Pb<sub>2</sub>Cd<sub>3</sub>(SeO<sub>3</sub>)<sub>4</sub>I<sub>2</sub> in P2/c, #13 / r2SCAN shifted to the HSE06 gap+SOC / direct absorption onset at α = 1 μm⁻¹ 3.65 eV / calculated absorption onset energy minus bandgap 0.08 eV / direct absorption onset at α = 10 μm⁻¹ 3.91 eV / α<sub>dir</sub>(589 nm) 0.00 per μm / ideal solar cell efficiency for a 0.5 μm thick absorber with direct absorption only 0.8 %
C<sub>32</sub>H<sub>28</sub>Br<sub>2</sub>CuN<sub>4</sub> in P-1, #2 / r2SCAN+rVV10 shifted to the HSE06 gap / direct absorption onset at α = 1 μm⁻¹ 3.40 eV / calculated absorption onset energy minus bandgap 0.62 eV / direct absorption onset at α = 10 μm⁻¹ 3.81 eV / α<sub>dir</sub>(589 nm) 0.00 per μm / ideal solar cell efficiency for a 0.5 μm thick absorber with direct absorption only 2.7 %
Sr<sub>3</sub>La<sub>4</sub>O<sub>9</sub> in R3, #146 / r2SCAN shifted to the HSE06 gap / direct absorption onset at α = 1 μm⁻¹ 5.18 eV / calculated absorption onset energy minus bandgap 0.59 eV / direct absorption onset at α = 10 μm⁻¹ 5.83 eV / α<sub>dir</sub>(589 nm) 0.00 per μm / ideal solar cell efficiency for a 0.5 μm thick absorber with direct absorption only 0.0 %
Ba<sub>3</sub>AlS<sub>4</sub>Cl in Pnma, #62 / r2SCAN+rVV10 shifted to the HSE06 gap / direct absorption onset at α = 1 μm⁻¹ 4.65 eV / calculated absorption onset energy minus bandgap 0.42 eV / direct absorption onset at α = 10 μm⁻¹ 4.94 eV / α<sub>dir</sub>(589 nm) 0.00 per μm / ideal solar cell efficiency for a 0.5 μm thick absorber with direct absorption only 0.0 %